r2SCAN predicts that GaPt4Ba2Sb3 (space group P-4m2) has an energy above hull of 25 meV/atom, a cohesive energy of 4.62 eV/atom, a states at Fermi level of 0.55 per eV per atom, an unenhanced Sommerfeld coefficient of 13.1 mJ/(mol K²), a density of 10.53 g/cm³ and a formation energy with spin-orbit coupling of -0.862 eV/atom.

r2SCAN predicts that HfNi6Ga (space group P4/mmm) has an energy above hull of 5 meV/atom, a cohesive energy of 5.02 eV/atom, a states at Fermi level of 0.55 per eV per atom, an unenhanced Sommerfeld coefficient of 10.40 mJ/(mol K²), a density of 10.55 g/cm³ and a formation energy with spin-orbit coupling of -0.387 eV/atom.

r2SCAN predicts that In8CaLi4 (space group I4/mmm) has an energy above hull of 42 meV/atom, a cohesive energy of 2.46 eV/atom, a states at Fermi level of 0.34 per eV per atom, an unenhanced Sommerfeld coefficient of 10.3 mJ/(mol K²) and a density of 5.70 g/cm³.

r2SCAN gives Al5Mg2Y (space group I4/mmm) an energy above hull of 74 meV/atom, a cohesive energy of 3.36 eV/atom, a states at Fermi level of 0.36 per eV per atom, an unenhanced Sommerfeld coefficient of 6.80 mJ/(mol K²) and a density of 2.96 g/cm³.

r2SCAN gives CrHfAs (space group P-62m) an energy above hull of 130 meV/atom, a cohesive energy of 4.88 eV/atom, a states at Fermi level of 0.63 per eV per atom, an unenhanced Sommerfeld coefficient of 4.41 mJ/(mol K²), a density of 10.36 g/cm³ and a formation energy with spin-orbit coupling of -0.637 eV/atom.

r2SCAN gives Sn4AgPd3Sr2 (space group P-4m2) an energy above hull of 12 meV/atom, a cohesive energy of 3.83 eV/atom, a states at Fermi level of 0.44 per eV per atom, an unenhanced Sommerfeld coefficient of 10.4 mJ/(mol K²), a density of 7.55 g/cm³ and a formation energy with spin-orbit coupling of -0.644 eV/atom.

r2SCAN predicts that Ce2Ir3Cu (space group R-3m) has an energy above hull of 13 meV/atom, a cohesive energy of 6.22 eV/atom, a states at Fermi level of 1.08 per eV per atom, an unenhanced Sommerfeld coefficient of 15.24 mJ/(mol K²), a density of 14.5 g/cm³ and a formation energy with spin-orbit coupling of -0.693 eV/atom.

r2SCAN+rVV10 gives CoNiTe4 (space group C2/m) an energy above hull of 1 meV/atom, a cohesive energy of 3.54 eV/atom, a states at Fermi level of 0.36 per eV per atom, an unenhanced Sommerfeld coefficient of 5.04 mJ/(mol K²), a density of 7.67 g/cm³ and a formation energy with spin-orbit coupling of -0.220 eV/atom.

r2SCAN predicts that In3Ru2Sc3 (space group P-62m) has an energy above hull of 74 meV/atom, a cohesive energy of 4.46 eV/atom, a states at Fermi level of 0.72 per eV per atom, an unenhanced Sommerfeld coefficient of 13.52 mJ/(mol K²) and a density of 7.18 g/cm³.

r2SCAN gives Sr3Ge2Si2 (space group C2/m) an energy above hull of 40 meV/atom, a cohesive energy of 3.76 eV/atom, a states at Fermi level of 0.27 per eV per atom, an unenhanced Sommerfeld coefficient of 4.48 mJ/(mol K²) and a density of 4.13 g/cm³.

r2SCAN predicts that ordered Ba0.75Sr0.25Sn3 (space group Pmm2) has an energy above hull of 42 meV/atom, a cohesive energy of 3.40 eV/atom, a states at Fermi level of 0.38 per eV per atom, an unenhanced Sommerfeld coefficient of 3.56 mJ/(mol K²), a density of 6.23 g/cm³ and a formation energy with spin-orbit coupling of -0.464 eV/atom.

r2SCAN predicts that CuHo2Ge6 (space group Amm2) has an energy above hull of 64 meV/atom, a states at Fermi level of 0.21 per eV per atom, an unenhanced Sommerfeld coefficient of 4.41 mJ/(mol K²) and a density of 8.00 g/cm³.

r2SCAN gives CuRuSr2N (space group P4/mmm) an energy above hull of 127 meV/atom, a cohesive energy of 4.00 eV/atom, a states at Fermi level of 0.36 per eV per atom, an unenhanced Sommerfeld coefficient of 4.20 mJ/(mol K²) and a density of 5.42 g/cm³.

r2SCAN gives Ir3Fe5 (space group Cmmm) an energy above hull of 11 meV/atom, a cohesive energy of 5.76 eV/atom, a states at Fermi level of 0.30 per eV per atom, an unenhanced Sommerfeld coefficient of 5.60 mJ/(mol K²), a density of 13.46 g/cm³ and a formation energy with spin-orbit coupling of -0.167 eV/atom.

r2SCAN predicts that Pt2Rh6Ta (space group C2/m) has an energy above hull of 37 meV/atom, a cohesive energy of 6.08 eV/atom, a states at Fermi level of 1.02 per eV per atom, an unenhanced Sommerfeld coefficient of 21.60 mJ/(mol K²), a density of 15.21 g/cm³ and a formation energy with spin-orbit coupling of -0.309 eV/atom.

r2SCAN predicts that VMn2Tl3Se6 (space group C2/m) has an energy above hull of 39 meV/atom, a cohesive energy of 3.43 eV/atom, a states at Fermi level of 0.37 per eV per atom, an unenhanced Sommerfeld coefficient of 10.6 mJ/(mol K²), a density of 7.26 g/cm³ and a formation energy with spin-orbit coupling of -0.682 eV/atom.